At the PBE level, the Zr/AlN/GaN heterostructure with a 14-monolayer barrier and In in plane 2 of the channel under −2.4% strain (remark: planes in order from the GaN) shows a mean height of the potential barrier of 1.70 eV, a minimum buckling height of the nitride planes of 0.60 Å, a 2DEG depth z_2DEG of 3.73 Å and an energy difference between subbands of 1.10 eV.